DFT results

r²SCAN with HSE06 band edges gives the F_{O} defect in monoclinic Ga2CaO4 (lattice site 4e (0.03, 0.53, 0.82), growth environment where the defect forms most readily) a defect formation energy of the +1 charge state for EF at the valence band edge of -2.38 eV and a defect formation energy of the -1 charge state for EF at the valence band edge of 5.85 eV.

evGW@r²SCAN predicts that Ag2ZnGeSe4 (I-42m) has a calculated E_gap of 0.8 eV.

r²SCAN+rVV10 predicts that Pnma strontium zirconate (001) covered by P2_13 PtAl (110) has a shortest distance across the interface of 1.74 Å and an interfacial dipole of 1.76 eV.

r²SCAN+rVV10 gives orthorhombic MgBa2S3 (No. 62) a calculated Eg^dir of 2.64 eV.

DFT-r2SCAN predicts that monoclinic CoLaC (No. 14) has a La 5d PDOS at EF (states/eV/La atom) of 0.19, a La 4f PDOS at EF (states/eV/La atom) of 0.030, a Co 3d PDOS at EF (states/eV/Co atom) of 0.26 and a C 2p PDOS at EF (states/eV/C atom) of 0.067.

r²SCAN+rVV10 with HSE06 band edges predicts that the Ba_{K} defect in antifluorite K2Te (in the growth regime where the defect forms most readily) has an E_form (EF at midgap) of -0.48 eV.

r²SCAN+rVV10 predicts that rhombohedral Yb2(C3H2O6)3·6H2O (No. 155) has a μ0M of 0.044 T.

r²SCAN+rVV10 gives rhombohedral NpAc3K4Te8 (No. 166) a mean Bader charge on potassium atoms of 0.80 e, a mean Bader charge on actinium atoms of 1.91 e, a mean Bader charge on neptunium atoms of 1.72 e and a mean Bader charge on tellurium atoms of -1.33 e.